crystal; space group; method; result
α-quartz silica; -; SCAN+rVV10; unit-cell volume (Z = 3) 110.8 Å³
monoclinic NbPd8V3; #12; GGA-PBEsol; "unit-cell volume (Z = 2) 341.1 Å³; volume per atom 14.21 Å³"
trigonal CrI6RbV; #149; r²SCAN+U+rVV10; "unit-cell volume 363.1 Å³; number of atoms in the cell 9; volume per atom 40.34 Å³"
zinc-blende ZnSe; -; r²SCAN; "unit-cell volume 182.1 Å³; number of formula units Z 4"